Simulation summary

Crystal  Space group  Method  Result
ZrSnSe$_{4}$  P2/m  r²SCAN+rVV10  energy cost of exfoliation per unit area (ΔE$_{exf}$) 17.8 meV/Å²; E$_{exfoliation}$ 76 meV per atom; density of states D(E$_{F}$) of the free-standing layer 0.11 per eV per atom; single-layer band overlap 0.07 eV; Φ$_{monolayer}$ 6.17 eV
Sr$_{4}$Te$_{3}$  R$\bar{3}$m  vdW-DF3-opt2  energy cost of exfoliation per unit area (ΔE$_{exf}$) 61.3 meV/Å²
CrHf$_{3}$Se$_{8}$  R$\bar{3}$m  r²SCAN+rVV10  energy cost of exfoliation per unit area (ΔE$_{exf}$) 17.6 meV/Å²; E$_{exfoliation}$ 69 meV per atom; exfoliation energy for a more favorable stacking order 20.0 meV/Å²; density of states D(E$_{F}$) of the free-standing layer 0.22 per eV per atom; Φ$_{monolayer}$ 6.20 eV
BaSrGa  I4mm  r²SCAN+rVV10  energy cost of exfoliation per unit area (ΔE$_{exf}$) 41.3 meV/Å²; E$_{exfoliation}$ 222 meV per atom; density of states D(E$_{F}$) of the free-standing layer 0.50 per eV per atom; work function difference ΔΦ between the two faces of the monolayer 0.05 eV; monolayer thickness between outermost atomic centers 3.66 Å
ordered IrSeBr$_{0.5}$Cl$_{0.5}$  Pmm2  r²SCAN+rVV10  energy cost of exfoliation per unit area (ΔE$_{exf}$) 18.9 meV/Å²; E$_{exfoliation}$ 56 meV per atom; work function difference ΔΦ between the two faces of the monolayer 0.37 eV; monolayer thickness between outermost atomic centers 5.58 Å
3R-TaS$_{2}$  -  r²SCAN+rVV10  energy cost of exfoliation per unit area (ΔE$_{exf}$) 22.5 meV/Å²; exfoliation energy excluding the vdW contribution 4.33 meV/Å²
SrCaBr4  P2/m  r²SCAN+rVV10  energy cost of exfoliation per unit area (ΔE$_{exf}$) 9.3 meV/Å²; E$_{exfoliation}$ 52 meV per atom; exfoliation energy for a more favorable stacking order 10.0 meV/Å²; monolayer E$_{vac}$ − E$_{VBM}$ 7.95 eV
C10H18CaCl2N2O4  P21/c  r²SCAN+rVV10  energy cost of exfoliation per unit area (ΔE$_{exf}$) 14.7 meV/Å²; E$_{exfoliation}$ 14 meV per atom; monolayer E$_{vac}$ − E$_{VBM}$ 5.91 eV; single-layer electron affinity 0.42 eV
La$_{2}$PBr$_{2}$  P$\bar{3}$m1  r²SCAN+rVV10  energy cost of exfoliation per unit area (ΔE$_{exf}$) 12.9 meV/Å²; E$_{exfoliation}$ 41 meV per atom; density of states D(E$_{F}$) of the free-standing layer 0.33 per eV per atom; Φ$_{monolayer}$ 4.26 eV; monolayer thickness between outermost atomic centers 7.02 Å
NaH$_{2}$SI  Pmma  r²SCAN+rVV10  energy cost of exfoliation per unit area (ΔE$_{exf}$) 21.5 meV/Å²; E$_{exfoliation}$ 76 meV per atom; monolayer E$_{vac}$ − E$_{VBM}$ 5.29 eV; single-layer electron affinity 1.35 eV
Mn$_{13}$(As$_{3}$O$_{6}$)$_{4}$(OH)$_{14}$  P$\bar{1}$  r²SCAN+U+rVV10  energy cost of exfoliation per unit area (ΔE$_{exf}$) 10.3 meV/Å²; exfoliation energy excluding the vdW contribution 2.4 meV/Å²
Mn$_{4}$SiO$_{4}$(TeO$_{3}$)Cl$_{2}$  P2$_{1}$/m  r²SCAN+U+rVV10  energy cost of exfoliation per unit area (ΔE$_{exf}$) 48.5 meV/Å²; E$_{exfoliation}$ 57 meV per atom; exfoliation energy without layer relaxation 60.7 meV/Å²; monolayer E$_{vac}$ − E$_{VBM}$ 6.96 eV
Sr$_{2}$Pb$_{6}$La$_{4}$V$_{5}$S$_{22}$  P$\bar{1}$  r²SCAN+rVV10  energy cost of exfoliation per unit area (ΔE$_{exf}$) 33.8 meV/Å²; exfoliation energy excluding the vdW contribution 16.2 meV/Å²
GdThTe$_{6}$  Pm  r²SCAN+rVV10  energy cost of exfoliation per unit area (ΔE$_{exf}$) 19.6 meV/Å²
BiTeCl  P3m1  r²SCAN+rVV10  energy cost of exfoliation per unit area (ΔE$_{exf}$) 16.0 meV/Å²; E$_{exfoliation}$ 84 meV per atom; work function difference ΔΦ between the two faces of the monolayer 0.97 eV; monolayer thickness between outermost atomic centers 3.37 Å
CdOH  C2/m  r²SCAN+rVV10  energy cost of exfoliation per unit area (ΔE$_{exf}$) 27.2 meV/Å²; E$_{exfoliation}$ 90 meV per atom; monolayer E$_{vac}$ − E$_{VBM}$ 3.48 eV; single-layer electron affinity 1.85 eV
LiMnI$_{4}$  P2/m  r²SCAN+U+rVV10  energy cost of exfoliation per unit area (ΔE$_{exf}$) 14.0 meV/Å²; E$_{exfoliation}$ 68 meV per atom; density of states D(E$_{F}$) of the free-standing layer 0.43 per eV per atom; Φ$_{monolayer}$ 6.40 eV; single-layer total magnetization 4 μB per formula unit
Ba$_{3}$NiAu  C2/m  r²SCAN+rVV10  energy cost of exfoliation per unit area (ΔE$_{exf}$) 37.4 meV/Å²; E$_{exfoliation}$ 195 meV per atom; monolayer thickness between outermost atomic centers 3.97 Å; bulk interlayer spacing 7.55 Å; shortest interlayer contact distance d$_{min}$ 4.25 Å
In2Nb3Se4S2  P-6m2  r²SCAN+rVV10  energy cost of exfoliation per unit area (ΔE$_{exf}$) 16.8 meV/Å²; E$_{exfoliation}$ 16 meV per atom; exfoliation energy for a more favorable stacking order 26.3 meV/Å²; density of states D(E$_{F}$) of the free-standing layer 0.31 per eV per atom; Φ$_{monolayer}$ 5.74 eV
P$_{2}$S$_{3}$  Pmn2$_{1}$  r²SCAN+rVV10  energy cost of exfoliation per unit area (ΔE$_{exf}$) 12.2 meV/Å²; E$_{exfoliation}$ 58 meV per atom; exfoliation energy for a more favorable stacking order 12.8 meV/Å²; monolayer E$_{vac}$ − E$_{VBM}$ 6.31 eV
TlAsO$_{2}$  Cc  r²SCAN+rVV10  energy cost of exfoliation per unit area (ΔE$_{exf}$) 20.2 meV/Å²
ScInTe3  Cmc21  r²SCAN+rVV10  energy cost of exfoliation per unit area (ΔE$_{exf}$) 16.5 meV/Å²
NbTe$_{5}$  Cmcm  r²SCAN+D4  energy cost of exfoliation per unit area (ΔE$_{exf}$) 13.8 meV/Å²; exfoliation energy excluding the vdW contribution 3.52 meV/Å²
Pt(SO$_{4}$)$_{2}$  P2$_{1}$/c  r²SCAN+rVV10  energy cost of exfoliation per unit area (ΔE$_{exf}$) 12.1 meV/Å²; E$_{exfoliation}$ 20 meV per atom; monolayer E$_{vac}$ − E$_{VBM}$ 9.34 eV